First-principles data

When SrPb2Cl6 (Pnma) is calculated with DFT-r2SCAN, the net magnetic moment per formula unit is 0.00 μB.
When Pt1 Te4 Ti2 (Cm, No. 8) is calculated with r2SCAN+rVV10 (remark: the magnetic order is undecided), the net magnetic moment per formula unit is 0.15 μB.
When Cr1 Sn2 (P6_222, No. 180) is calculated with DFT-HSE06 (remark: another spin order may be lower), the net magnetic moment per formula unit is 4.10 μB.
When L21 VMn2Al is calculated with DFT-PBE (remark: doubtful), the net magnetic moment per formula unit is 1.98 μB.
We ran DFT-r2SCAN on Co5Si2 (C2/m) and found that its net magnetic moment per formula unit is 6.92 μB.
We ran r2SCAN+U on Co1 F4 Tl1 (P4/mmm, No. 123) and found that its net magnetic moment per formula unit is 0.00 μB.
When Br2 I4 Tl2 V1 (C2/m, No. 12) is calculated with r2SCAN+U+rVV10, the net magnetic moment per formula unit is 1.00 μB.
When Co1 Cr1 O4 (Cmcm, No. 63) is calculated with DFT-PBE (remark: other calculations of this phase find no net moment), the net magnetic moment per formula unit is 3.0 μB.